Simulation summary

When Mg4Te3S (P-43m) is calculated with r2SCAN+rVV10, the conventional cell volume is 242.5 Å³ and the number of formula units Z is 1.